Computed values

Task: estimate the r²SCAN+rVV10 result for Sn6TeSe3S2 (C2/m).
Answer: elastic stiffness C11 83.1 GPa, elastic stiffness C12 18.9 GPa, elastic stiffness C13 20.8 GPa, elastic stiffness C22 75.3 GPa, elastic stiffness C23 40.8 GPa and elastic stiffness C33 54.5 GPa